First-principles data

Formula & Space group & Case & expt. & Method & Remark & Result \\
\hline
PdPt$_2$Sc$_4$ & R-3m & - & - & r2SCAN & - & density 8.21 g/cm³; energy above competing phases 12 meV/atom; cohesive energy 5.60 eV/atom; states at Fermi level 0.51 per eV per atom \\
Bi$_2$O$_6$Pu & Immm & - & - & r2SCAN & - & sizes of spin moments (with spin-orbit coupling, Pu) 2.66 μB; sizes of spin moments (with spin-orbit coupling, O) 0.13 μB; net spin moment (with spin-orbit coupling) 2.15 μB per formula unit \\
Cs$_2$ScSe$_4$Y & P-3m1 & biaxially strained by +3.6% in the (11-20) plane & - & PET-MAD-S 1.6 (machine-learned potential) & - & energy relative to the unstrained cell 20.23 meV/atom; mean in-plane stress, positive in tension 2.732 GPa \\
V(AsO3)(O2) & Cc & - & - & r2SCAN & without LO-TO splitting & top optical phonon 976 cm-1 \\
In0.5625Ga0.4375As/In0.6875Ga0.3125As on InP(001) & - & - & - & HSE06+SOC & - & electron barrier from the first layer into the second -0.0810 eV; hole barrier from the first layer into the second -0.0424 eV; calculated first layer's gap 0.601 eV; calculated second layer's gap 0.477 eV \\
perovskite yttrium scandate & - & - & YScO3 (phase not stated): band gap = 5.8 eV (film, co-sputtered on Ge) & HSE06 & - & calculated band gap 6.30 eV \\
Be$_5$Pt & F-43m & - & - & r2SCAN & - & electronic permittivity 20.3; ionic permittivity 11.0; refractive index 4.50; birefringence 0.000; reflectance below the gap 0.405; electronic polarisability 10.9 Å³ per formula unit \\
hexagonal gallium(III) sulfide & - & phosphorus-on-sulfur substitution (P$_{S}$), crystallographic site 6a located at 0.0, 0.35, 0.87 & - & r²SCAN with HSE06 band edges & - & zero phonon line (electron capture at charge 0) 2.08 eV; relaxation energy (electron capture at charge 0) 0.55 eV; mean phonon energy (electron capture at charge 0) 28 meV; lower bound on the Huang Rhys factor (electron capture at charge 0) 19.8; classical barrier to nonradiative capture (electron capture at charge 0) 1.05 eV; emission peak if radiative (electron capture at charge 0) 1.53 eV \\
beta-silicon nitride & - & silicon-silicon pair (Si$_{N}$–Si$_{N}$) & - & HSE06 & shallow levels aren't counted & highest stable charge 2 e \\
CEr2N2O2 & P-3m1 & - & - & the Bethe-Salpeter equation for an X-ray absorption spectrum (on r²SCAN's bands) & - & cross-section at the first peak of the N K edge by the Bethe-Salpeter equation 5.01 Mb \\
hexagonal WSi2 & P6222 & - & - & r2SCAN & - & highest polar longitudinal frequency 438 cm-1 \\
NbNi$_2$Si$_2$ & I4/mmm & keeping the ZrNi$_2$Si$_2$ lattice & - & PET-OMat-S (machine-learned potential) & without LO-TO splitting & top optical phonon 498 cm-1 \\
Ca$_2$PtSn$_3$ & Fmmm & - & - & r2SCAN & - & unscreened plasma energy of free electrons 3.09 eV; least unscreened plasma energy over polarisations 3.02 eV; lowest plasmon 12.80 eV; sunlight absorbed by an opaque piece 50 %; daylight through a 10 nm film 24 %; width of hyperbolic range 0.00 eV \\
Pt$_9$ScTi$_2$ & P4/mmm & - & - & r2SCAN & - & states at the Fermi level per eV per atom of its element (Sc 3d) 0.042; states at the Fermi level per eV per atom of its element (Ti 3d) 0.13; states at the Fermi level per eV per atom of its element (Pt 5d) 0.36 \\
Co$_2$Y$_3$(110) surface & Pnnm & terminated by Y over Y & - & r2SCAN & - & moment within spheres of topmost atoms (Co) 1.08 μB \\
SrMgAg2Si2 & P-3m1 & - & - & r²SCAN+SOC & - & volume 20.8 Å³/atom \\
β-Mo$_2$O$_8$RbSm & - & samarium antisite on the rubidium site (Sm$_{Rb}$), in the growth environment that most promotes this defect & - & r²SCAN with HSE06 band edges & further charges may be stable & formation energy with Fermi level in mid gap -0.79 eV \\
PtSb$_5$Ti$_{10}$ & I422 & 121Sb nuclear gamma resonance (NGR) spectrum & - & r2SCAN & - & mean isomer shift against InSb 2.37 mm/s \\
Al$_3$CdIn$_4$La$_4$Mg$_4$ & P-43m & - & - & PBEsol & - & density of states within about 0.4 eV of the Fermi level 0.507 states/eV per atom \\
ZrFeIrIn & F-43m & on the lattice of TiFeIrIn & - & r2SCAN & - & net moment 0.00 μB/atom \\
Al$_2$OZr$_3$ & P4$_1$32 & - & - & r2SCAN & - & nearest neighbours (Zr–O) 2.30 Å; nearest neighbours (Al–Al) 2.72 Å \\
CrRb$_3$S$_3$ & P-1 & - & - & r²SCAN+rVV10 & - & Curie Weiss temperature -8.7 K \\
Au$_4$Ga$_2$Zr$_3$ & C2/m & - & - & r2SCAN & - & elastic constant (C44) 59.2 GPa; elastic constant (C55) 64.0 GPa; elastic constant (C66) 67.6 GPa; elastic constant (C15) -28.7 GPa; elastic constant (C25) -11.2 GPa; elastic constant (C35) -21.4 GPa \\
Sb2TeSe2 & Pnma & - & - & r²SCAN shifted to the HSE06 gap+SOC & - & refractive index at long wavelengths 5.57; electronic permittivity 31.0; refractive index at 589 nm 3.75; birefringence at long wavelengths 3.349; birefringence at 589 nm 1.732; onset of direct absorption at 1 per μm 0.52 eV \\
BiLaNa$_2$Se$_4$ & P2/m & - & - & r²SCAN+rVV10 shifted to the HSE06 gap & - & refractive index at 589 nm (nearly perpendicular to the ab plane) 2.88; refractive index at 589 nm (at 6° from a) 3.11; refractive index at 589 nm (along b) 3.20 \\
Ca$_3$Cd$_2$Zn$_2$ & Immm & - & - & optB88-vdW & - & volume 25.3 Å³/atom \\
Ba2PH & P21/c & - & - & r²SCAN+SOC & - & valence spin splitting 0.00 meV; valence spin splitting coefficient α 0.00 eV Å; conduction spin splitting 0.00 meV; conduction spin splitting coefficient α 0.00 eV Å \\
Ru$_5$Ti$_6$W & Immm & - & - & r2SCAN & - & permittivity at 633 nm (ε1) 18; permittivity at 633 nm (ε2) 43 \\
BHf$_9$Mo$_4$ & P6$_3$/mmc & - & - & r2SCAN & - & states at Fermi level with spin-orbit coupling 0.58 per eV per atom \\
Cd$_4$Ge$_3$Mn$_2$S$_{18}$Zn$_9$ & P3m1 & - & - & r2SCAN & - & volume 21.2 Å³/atom \\
Au$_5$La & P6/mmm & - & - & PBEsol & - & energy of formation -0.45 eV/atom \\
TeSe2 & C2 & - & - & r²SCAN+rVV10 & - & electron mass (at 25° from [101]) 0.10 m_e; electron mass (at 5° from [10−1]) 0.21 m_e; electron mass (along b) 0.25 m_e \\